{"formula": "W2C", "sg": "No. 60", "xc": "the Boltzmann equation for a metal (r2SCAN, scaled by Ziman's formula, with PBEsol's spin-orbit correction)", "phonon-limited resistivity at 77 K by Ziman's formula [μΩ cm]": 7.47}